First-principles data

Compound  Symmetry  Theory  Result
La5MgIn3  P6_3/mcm  r²SCAN  unit cell volume 579.1 Å³; number of formula units Z 2
SrZrAsPO8  Cm  PBEsol  unit cell volume (24 atoms) 346.5 Å³
Zr3Pd4SbPAs2  Fmm2  HSE06  cell volume V 897.2 Å³; number of formula units Z 4
Ca2NiSi3  Pmmn  PBEsol  volume of the conventional unit cell 222.2 Å³; number of atoms in the cell 12; volume per atom 18.52 Å³
hafnium oxysulfide (HfOS)  P2_13  PBE  unit cell volume 186.5 Å³; number of atoms in the cell 12; volume per atom 15.55 Å³
TaTiC2  P4/mmm  WC  unit cell volume 42.11 Å³; number of atoms in the cell 4
Cs2KTlF4  Cm  PET-MAD-S 1.6 (machine-learned potential)  volume of the conventional unit cell 393.3 Å³; number of formula units Z 2
cesium manganese triiodide (CsMnI3)  P6_3/mmc  r2SCAN+U  cell volume V (Z = 2) 417.0 Å³